{"compound": "CuCaO2", "space_group": "C2/m", "method": "r²SCAN+U", "magnetic moment per atom [μB per atom]": 0.00}